DFT results

Formula & Symmetry & Functional & Result \\
\hline
MgHfTa2O8 & No. 5 & SevenNet-l3i5 (machine-learned potential) & conventional cell volume 272.0 Å³; number of atoms in the cell 24 \\
Ir2SiO7 & No. 88 & r2SCAN+rVV10 & cell volume V (160 atoms) 2149 Å³; volume per atom 13.43 Å³ \\